Simulation summary

Within SevenNet-0 (machine-learned potential), PdAg2CuIn2 [P3m1, #156] is found to have a lowest zone-centre optic mode frequency (negative when imaginary) of 39.14 cm^-1. CdBe3S3Se [Amm2] was studied in PET-MAD-S 1.6 (machine-learned potential), where its lowest zone-centre optic mode frequency (negative when imaginary) equals 62.64 cm^-1. IrPS [P213, #198] was studied in DFT (r2SCAN), where its lowest zone-centre optic mode frequency (negative when imaginary) equals 139.2 cm^-1, its average high-frequency dielectric constant equals 13.02, its isotropically averaged refractive index n(λ → ∞) equals 3.608 and its signed birefringence (nε − nω) equals 0.000. LiScNiSi [F-43m, #216] was studied in DFT (PBEsol), where its lowest zone-centre optic mode frequency (negative when imaginary) equals 216.5 cm^-1 and its signed birefringence (nε − nω) equals 0.000. Mg5CdO6 [Amm2, #38] was studied in DFT (PBEsol), where its lowest zone-centre optic mode frequency (negative when imaginary) equals 53.50 cm^-1, its lattice thermal conductivity at 300 K, averaged over x, y and z equals 12.42 W/mK and its orientation-averaged phonon thermal conductivity at 300 K for isotopically pure material equals 12.67 W/mK. Within hybrid DFT (HSE06), rock-salt ZrC (+2% uniaxial strain along [111], other dimensions held) is found to have a lowest zone-centre optic mode frequency (negative when imaginary) of 380.9 cm^-1. ordered Mg0.4Zn0.6O [I-4m2, #119] (at 3 GPa) was studied in DFT (PBEsol), where its lowest zone-centre optic mode frequency (negative when imaginary) equals 76.48 cm^-1, its lattice thermal conductivity at 300 K, averaged over x, y and z equals 27.29 W/mK, its in-plane (⊥ c) lattice thermal conductivity at 300 K equals 32.07 W/mK and its orientation-averaged phonon thermal conductivity at 300 K for isotopically pure material equals 29.32 W/mK. Within DFT (PBEsol), Fe2GaGe [Fm-3m, #225] is found to have a lowest zone-centre optic mode frequency (negative when imaginary) of 159.6 cm^-1. Within PET-OMat-S (machine-learned potential), HfZrTiN3 [P63mc, #186] is found to have a lowest zone-centre optic mode frequency (negative when imaginary) of 54.59 cm^-1. NaAlSiTe4 [I-4, #82] was studied in vdW-DF-C09, where its lowest zone-centre optic mode frequency (negative when imaginary) equals 45.46 cm^-1. Within DFT (PBEsol), BeZn4SSe4 [R3m] (on the lattice of BeCd4SSe4) is found to have a lowest zone-centre optic mode frequency (negative when imaginary) of 40.84 cm^-1. Zr3Zn [Pm-3m, #221] was studied in hybrid DFT (HSE06), where its lowest zone-centre optic mode frequency (negative when imaginary) equals 147.8 cm^-1.